Sr2La2O5 in Cmce / r2SCAN meta-GGA / vibrational entropy at 50 K 20.7 J/(mol K) / vibrational entropy at 100 K 74.7 J/(mol K) / vibrational entropy at 200 K 174.6 J/(mol K) / vibrational entropy at 298 K 249.3 J/(mol K) / vibrational entropy at 600 K 396.0 J/(mol K) / vibrational entropy at 1000 K 508.5 J/(mol K)
Ba5Ho8Mn4O21 in I4/m / r²SCAN+U / isochoric molar heat capacity at 50 K 175 J/(mol K) / isochoric molar heat capacity at 100 K 410 J/(mol K) / isochoric molar heat capacity at 200 K 684 J/(mol K) / isochoric molar heat capacity at 298 K 802 J/(mol K) / isochoric molar heat capacity at 600 K 904 J/(mol K) / isochoric molar heat capacity at 1000 K 931 J/(mol K)
Sr2MnGaSe5 in Cmc21 / r²SCAN+rVV10 / energy above the hull (EAH) 61 meV/atom / cohesion energy 4.09 eV atom⁻¹ / Fermi-level density of states 0.37 per eV per atom / γ_band 7.92 mJ/(mol K²) / crystal density 5.14 g/cm3
Sr3Ag7Al2 in R-3m / r2SCAN meta-GGA / energy above the hull (EAH) 74 meV/atom / cohesion energy 2.93 eV atom⁻¹ / Fermi-level density of states 0.47 per eV per atom / γ_band 13.3 mJ/(mol K²) / crystal density 6.66 g/cm3
Ga2SnTe in I-42d / r²SCAN+rVV10, harmonic / highest r2SCAN phonon frequency 247 cm⁻¹ / r2SCAN phonon entropy S_ph(298 K) 161.6 J/(mol K) / r2SCAN imaginary soft-mode frequency (most negative value, 0 if none) 0 cm⁻¹ / 1D u_rms(Te) at 0 K (r2SCAN) 0.04 Å / average vibrational frequency of Te (r2SCAN) 108 cm⁻¹ / Te-sublattice mean force constant at the r2SCAN level 104 N/m
ZrBr in R-3m / r²SCAN+rVV10 / energy above the hull (EAH) 0.0 meV/atom / cohesion energy 4.91 eV atom⁻¹ / Fermi-level density of states 0.16 per eV per atom / γ_band 0.74 mJ/(mol K²) / crystal density 5.66 g/cm3
CoCuSn4 in R-3m, (11-20) surface, 4.4 Å film / PBEsol+DMFT / γ 13.542 mJ/(mol K²)
Co2Al3Si in Fd-3m / r2SCAN meta-GGA / energy above the hull (EAH) 0.0 meV/atom / cohesion energy 4.60 eV atom⁻¹ / Fermi-level density of states 0.24 per eV per atom / γ_band 3.42 mJ/(mol K²) / crystal density 5.04 g/cm3
Co2(AsO4)Cl in P21/m / r²SCAN+U / isochoric molar heat capacity at 50 K 27.2 J/(mol K) / isochoric molar heat capacity at 100 K 75.2 J/(mol K) / isochoric molar heat capacity at 200 K 129.6 J/(mol K) / isochoric molar heat capacity at 298 K 155.2 J/(mol K) / isochoric molar heat capacity at 600 K 184.8 J/(mol K) / isochoric molar heat capacity at 1000 K 193.6 J/(mol K)
ZnCr2O6 in C2/m / r²SCAN+U / isochoric molar heat capacity at 50 K 27.9 J/(mol K) / isochoric molar heat capacity at 100 K 71.1 J/(mol K) / isochoric molar heat capacity at 200 K 129.6 J/(mol K) / isochoric molar heat capacity at 298 K 162.9 J/(mol K) / isochoric molar heat capacity at 600 K 202.5 J/(mol K) / isochoric molar heat capacity at 1000 K 216.0 J/(mol K)
Na2BaO in I4/mmm / r²SCAN, harmonic / edge wavenumber ratio ν_high/ν_low for the first gap in the r2SCAN lattice vibration spectrum (1 in the absence of a gap) 1 / phonon zero-point energy computed with the r2SCAN functional 23.5 meV/atom / r2SCAN phonon entropy S_ph(298 K) 164.4 J/(mol K)
Y5Pd2In in I4/mcm / r2SCAN meta-GGA / energy above the hull (EAH) 16 meV/atom / cohesion energy 4.55 eV atom⁻¹ / Fermi-level density of states 0.95 per eV per atom / γ_band 17.92 mJ/(mol K²) / crystal density 6.13 g/cm3
ZrMoGe2Si2 in C2/m / PBEsol+DMFT / γ 4.458 mJ/(mol K²)
alpha-B, at 5 GPa / PET-OMAD-S (machine-learned potential) / softest optical mode frequency at q = 0 (negative if unstable) 515.6 cm⁻¹ / average linear thermal expansion coefficient at 300 K 2.648 ×10⁻⁶ K⁻¹ / α_⊥c(300 K) 1.286 ×10⁻⁶ K⁻¹ / c-axis coefficient of thermal expansion (CTE) at 300 K 5.373 ×10⁻⁶ K⁻¹ / mean Gruneisen parameter ⟨γ⟩ (300 K) 0.651 / isobaric heat capacity at 300 K 10.76 J/(mol K); vs experiment: B (phase not stated) at ambient pressure: linear thermal expansion coefficient 4.8 10⁻⁶/K (polycrystal, 298 to 573 K), linear thermal expansion coefficient 5 10⁻⁶/K (273 to 373 K), linear thermal expansion coefficient 5 10⁻⁶/K (296 K, boron fibre, density 2.4 g/cm3); B (rhombohedral, R-3m) at ambient pressure: heat capacity 11.09 J/(mol K) (293 K); B (β, rhombohedral, R-3m) at ambient pressure: Grüneisen parameter 1 (high-temperature value, thermal expansion)
(11-20) Ru2BiO6 surface in P-31m, 5.2 Å film / PBEsol+DMFT / γ 39.762 mJ/(mol K²)
SrCu2SiP in I4mm / r2SCAN meta-GGA / energy above the hull (EAH) 69 meV/atom / cohesion energy 4.08 eV atom⁻¹ / Fermi-level density of states 0.22 per eV per atom / γ_band 2.65 mJ/(mol K²) / crystal density 5.39 g/cm3